Computed values

crystal & symmetry & case & method & result & experimental value \\
\hline
MnK2P2S6 & P2_1/c, No. 14 & - & r2SCAN+rVV10 & P–S nearest-neighbor distance 2.02 Å; Mn–S nearest-neighbor distance 2.60 Å; K–S nearest-neighbor distance 3.19 Å & - \\
NiPd2Sc3 & P4/mmm, No. 123 & -3% uniaxial deformation along [110], cell otherwise fixed & r2SCAN+SOC & calculated band gap E_g 0.0 eV & - \\
perovskite SnCaO3 & - & - & DFT-r2SCAN & slope of E_g(T) at T = 300 K -1.02 meV/K; zero-point renormalization of the band gap -558 meV; ΔE_g at 300 K relative to the static-lattice gap -725 meV; thermal shift of the energy gap on going from 0 to 300 K -167 meV; Tr(ε_∞)/3 3.90 & - \\
RbGeTe2 & I4/mcm, No. 140 & at the lattice parameters of RbSnTe2 & DFT-HSE06 & electronic DOS in a window of about ±0.2 eV centered on the Fermi energy 0.329 states/eV per atom & - \\
InZrSc2N & P4/mmm, No. 123 & - & DFT-r2SCAN & second-order elastic constant C11 230 GPa; second-order elastic constant C12 63.1 GPa; second-order elastic constant C13 68.9 GPa; second-order elastic constant C33 267 GPa; second-order elastic constant C44 81.9 GPa; second-order elastic constant C66 93.7 GPa & - \\
Bi2KRb2 & C2/c, No. 15 & - & r2SCAN+rVV10 & EFG V_zz (Rb) 2.17 ×10²¹ V/m²; quadrupole asymmetry parameter for rubidium 0.14; Rb NQCC (absolute value) 7.02 MHz; frequency of the uppermost Rb NQR line 3.52 MHz; EFG V_zz (K) -1.03 ×10²¹ V/m²; quadrupole asymmetry parameter for potassium 0.18 & - \\
W3Ti & Fm-3m, No. 225 & - & DFT-r2SCAN & average on-site IFC (Ti) 210 N/m; average on-site IFC (W) 258 N/m & - \\
CuAl/diamond(111) contact & - & - & DFT-r2SCAN & interfacial energy 3.50 J m⁻² & - \\
Ni(111) [Fm-3m] on top of RbNdS2(0001) [R-3m] & - & - & r2SCAN+rVV10 & shortest interatomic distance across the interface 3.31 Å; interface dipole 2.86 eV & - \\
VF4 & Pbam, No. 55 & - & r2SCAN+U+rVV10 shifted to the HSE06 gap & refractive index in the long-wavelength limit 1.68; ε_inf 2.81; n at 589 nm 1.70; long-wavelength birefringence 0.085; refractive-index anisotropy at 589 nm 0.094; Abbe no. 37 & - \\
Y5Sb4Se & I4/mmm, No. 139 & Mössbauer signal from 121Sb nuclei & r2SCAN+rVV10 & ⟨δ⟩ relative to InSb 1.55 mm/s & - \\
SnNiFe2 & P4/mmm, No. 123 & - & LDA+SOC & net magnetization 1.2 μB/atom & - \\
Ta4GaP & P4/mcc & - & DFT-r2SCAN & DOS(E_F) (with SOC) 0.37 per eV per atom & - \\
C2H6O2N4 & P21/c & - & DFT-HSE06 & calculated E_g^dir 4.59 eV; bandgap calculated with spin–orbit coupling (SOC) 4.54 eV & - \\
Pu2Te4O11Cl2 & P-1 & - & DFT-r2SCAN & ΔE_f -1.8 eV atom⁻¹ & - \\
AlB2-type TiB2 & P6/mmm, No. 191 & - & SCAN & a-axis lattice constant 3.017 Å; cell parameter along the c axis 3.221 Å & a = 3.028, c = 3.228 Å \\